Calculated properties

At the r2SCAN meta-GGA level, Tl2Ca2O5 (Cmcm) shows a bulk modulus of 120 GPa.